Computed values

We ran r2SCAN+rVV10 on KAuTe (space group P63/mmc) and found that its formation energy from the elements is -0.7 eV/atom.

We ran r²SCAN on triclinic CsCdAlTe3 (space group P1) and found that its formation energy from the elements is -0.8 eV/atom.